DFT results

Sc₂Ir₅AlB₂ (scandium iridium aluminum boride) (P4/mbm, #127), ion: B, by: vacancy, directions: 1
functional: a learned potential (on structures that it relaxed and DFT didn't)
B vacancy migration barrier along the lowest-energy path (machine-learning potential): 2.74 eV